Simulation summary

rVV10 run on SiH₃Cl (space group Pmn2₁) finished: volume of the unit cell (10 atoms) = 151.7 Å³, volume per atom = 15.17 Å³
r²SCAN run on BaTiPN (space group P4/nmm) finished: volume of the unit cell = 162.3 Å³, number of formula units Z = 2
rev-vdW-DF2 run on AsAl4B3N8 (space group P3m1) finished: volume of the unit cell (Z = 1) = 210.6 Å³
rigid-ion Morse (force field) run on TiSn₃O₈ (titanium tin oxide) (space group R-3) finished: volume of the unit cell (hexagonal axes) = 388.6 Å³, number of formula units Z = 3
r²SCAN run on GaBiO₄ (gallium bismuth oxide) (space group Cmmm) finished: volume of the unit cell (Z = 2) = 141.9 Å³
LDA run on CsNaZnO2 (space group C2/c) finished: volume of the unit cell (Z = 4) = 315.3 Å³
MACE-MPA-0 (machine-learned potential) run on wolframite-type InNbO₄ finished: volume of the unit cell = 151.7 Å³, number of atoms in the cell = 12
r2SCAN+rVV10 run on intermetallic ReMn₂Ga (space group Fm-3m) (remark: doubtful: the cells may be in different spin or electronic states, so their differences needn't come from the stated change) finished: volume of the unit cell (16 atoms) = 194.0 Å³, volume per atom = 12.12 Å³
HSE run on MgAg₂TiSe₄ (magnesium silver titanium selenide) (space group I-4) finished: volume of the unit cell = 419.7 Å³, number of atoms in the cell = 16
r2SCAN+rVV10 run on CaPdPO₆ (space group P312) finished: volume of the unit cell (Z = 1) = 101.4 Å³, volume per atom = 11.27 Å³
LDA run on ordered Cs₀.₅Rb₀.₂₅K₀.₂₅H (space group P4/mmm) finished: volume of the unit cell = 207.6 Å³, number of atoms in the cell = 8
rev-vdW-DF2 run on As₂SSe₂ (space group R-3m) finished: volume of the unit cell (hexagonal axes) = 334.9 Å³, number of formula units Z = 3
PET-OMat-S (machine-learned potential) run on AcAg₂BS₄ (space group I222) finished: volume of the unit cell = 324.8 Å³, number of formula units Z = 2
GGA-PBEsol run on Pb3CGe2 (space group I-4m2) finished: volume of the unit cell = 319.7 Å³, number of formula units Z = 2
r²SCAN run on intermetallic Zr₆AgZn₅ (space group Immm) finished: volume of the unit cell = 448.8 Å³, number of formula units Z = 2
SevenNet-0 (machine-learned potential) run on Cd5Se4Te (space group R3m) finished: volume of the unit cell (hexagonal axes, 30 atoms) = 933.9 Å³, volume per atom = 31.13 Å³
optB88-vdW run on SnBiTe₃ (tin bismuth telluride) (space group P2₁/m) finished: volume of the unit cell (Z = 2) = 364.9 Å³, volume per atom = 36.49 Å³
SCAN run on Cs3Sr (space group Pm-3m) finished: volume of the unit cell = 378.5 Å³, number of atoms in the cell = 4
r²SCAN run on intermetallic Ba₄Sr₅ (space group P6₃/mcm) finished: volume of the unit cell (18 atoms) = 1095 Å³
r²SCAN run on CoMn₄N₄ (cobalt manganese nitride) (space group I4/mmm) finished: volume of the unit cell (Z = 2) = 170.5 Å³
vdW-DF-cx run on intermetallic BaMg₆Zn₂ (space group P4/mmm) finished: volume of the unit cell (9 atoms) = 219.2 Å³
r²SCAN run on Ni3OsIr2Pt2 (space group P4/mmm) finished: volume of the unit cell (Z = 1) = 105.8 Å³
LDA+U run on Sr₃SnTi₂O₉ (strontium tin titanium oxide) (space group Cmmm) finished: volume of the unit cell = 366.9 Å³, number of atoms in the cell = 30
r²SCAN run on ZnAl2Se2S2 (space group P2) finished: volume of the unit cell (7 atoms) = 155.8 Å³
r2SCAN+U run on La₂TbTiO₆ (lanthanum terbium titanium oxide) (space group Ibca) finished: volume of the unit cell = 1251 Å³, number of formula units Z = 8
HSE run on ilmenite-type CaSnO₃ finished: volume of the unit cell (hexagonal axes, 30 atoms) = 400.4 Å³
LDA run on HfGeO₄ (space group I4₁/amd) finished: volume of the unit cell = 271.0 Å³, number of atoms in the cell = 24
SevenNet-l3i5 (machine-learned potential) run on V₂WCN₂ (space group Pm) finished: volume of the unit cell = 60.42 Å³, number of atoms in the cell = 6, volume per atom = 10.07 Å³
r²SCAN run on InSb₂AlN₄ (space group P-4m2) finished: volume of the unit cell = 124.1 Å³, number of formula units Z = 1
r2SCAN+rVV10 run on RaBa2Sb2 (space group Pnma) finished: volume of the unit cell = 894.8 Å³, number of formula units Z = 4
GGA-PBE run on Sc2InN3 (space group C2/m) finished: volume of the unit cell (Z = 4) = 288.1 Å³
r2SCAN+D3(BJ) run on HfZrCl4 (space group Pm) finished: volume of the unit cell = 126.5 Å³, number of formula units Z = 1